First-principles data

According to r2SCAN, MnErGe in Pnma has a formation energy of -0.7 eV/atom. At the r2SCAN level, PaBiSi2O8 in I-4m2 shows an average volume of bismuth atoms by Bader partitioning of 15.3 Å³, an average volume of protactinium atoms by Bader partitioning of 14.9 Å³, an average volume of silicon atoms by Bader partitioning of 2.9 Å³ and an average volume of oxygen atoms by Bader partitioning of 14.7 Å³.